Calculated properties

Task: estimate the r²SCAN result for rhombohedral NaYS₂ [R3̄m].
Answer: E_hull 0.0 meV/atom, E_coh per atom 4.92 eV/atom and calculated density 3.22 g/cm^3

Q: What does r²SCAN+rVV10 give for orthorhombic BiInTe [Pnma]?
A: The E_hull is 0.0 meV/atom, the E_coh per atom is 2.87 eV/atom, the calculated density is 7.23 g/cm^3 and the ΔHf (incl. SOC) is -0.290 eV/atom.

Q: What does r²SCAN+U give for monoclinic La₂CuSnO₆ [P2₁/m]?
A: The E_hull is 15 meV/atom, the calculated density is 7.06 g/cm^3 and the ΔHf (incl. SOC) is -2.695 eV/atom.

Q: What does r²SCAN+rVV10 give for Ac3US7 [Cmcm]?
A: The E_hull is 70 meV/atom, the E_coh per atom is 5.79 eV/atom, the calculated density is 5.97 g/cm^3 and the ΔHf (incl. SOC) is -2.244 eV/atom.

Task: estimate the r²SCAN result for monoclinic Bi₅O₇(NO₃) [P2₁/c].
Answer: E_hull 0.0 meV/atom, E_coh per atom 3.91 eV/atom, calculated density 7.60 g/cm^3 and ΔHf (incl. SOC) -0.987 eV/atom

Task: estimate the r²SCAN result for orthorhombic Ru₂Si₃ [Pbcn].
Answer: E_hull 0.0 meV/atom, E_coh per atom 5.94 eV/atom and calculated density 6.93 g/cm^3
Experimentally, it has a density of 6.96 g/cm³ (orthorhombic Ru2Ge3 type, X-ray density).

Q: What does r²SCAN+U give for AgFe3(SO4)2(OH)6 [R-3m]?
A: The E_hull is 0.0 meV/atom and the calculated density is 3.67 g/cm^3.
Experiment gives it a density of 3.62 g/cm³ (argentojarosite).

Q: What does r²SCAN+rVV10 give for K3PrEr2Se6 [C2/m] (remark: 4f levels left out)?
A: The E_hull is 6 meV/atom and the calculated density is 5.10 g/cm^3.

Q: What does r²SCAN+rVV10 give for triclinic C₁₆H₁₄F₂N₂O₂ [P1̄]?
A: The E_hull is 238 meV/atom, the E_coh per atom is 5.09 eV/atom and the calculated density is 1.52 g/cm^3.

Q: What does r²SCAN+rVV10 give for SiP [P-3m1]?
A: The E_hull is 8 meV/atom, the E_coh per atom is 4.35 eV/atom and the calculated density is 2.36 g/cm^3.
In the lab, SiP (Cmc21) shows a density of 2.4 g/cm³ (powder).

Q: What does r²SCAN+rVV10 give for monoclinic Tl₂NpSnS₄ [P2/m]?
A: The E_hull is 36 meV/atom, the E_coh per atom is 4.17 eV/atom, the calculated density is 6.97 g/cm^3 and the ΔHf (incl. SOC) is -0.946 eV/atom.

Task: estimate the r²SCAN+rVV10 result for monoclinic Ba₂Ag₂ThSe₅ [C2/m].
Answer: E_hull 0.0 meV/atom, E_coh per atom 4.71 eV/atom, calculated density 6.51 g/cm^3 and ΔHf (incl. SOC) -1.646 eV/atom

Task: estimate the r²SCAN+rVV10 result for monoclinic ordered CuBr₀.₅Cl₁.₅ [C2/m].
Answer: E_hull 8 meV/atom, E_coh per atom 2.98 eV/atom and calculated density 3.93 g/cm^3

Task: estimate the r²SCAN result for monoclinic Er(SO₄)(OH) [P2₁/c] (remark: 4f levels left out).
Answer: E_hull 0.0 meV/atom and calculated density 5.40 g/cm^3

Q: What does r²SCAN+rVV10 give for C2H4K2N2O5 [P21/c]?
A: The E_hull is 331 meV/atom, the E_coh per atom is 4.28 eV/atom and the calculated density is 2.08 g/cm^3.

Task: estimate the r²SCAN+rVV10 result for BaUZrS6 [P-31c].
Answer: E_hull 104 meV/atom, E_coh per atom 5.36 eV/atom, calculated density 4.33 g/cm^3 and ΔHf (incl. SOC) -1.747 eV/atom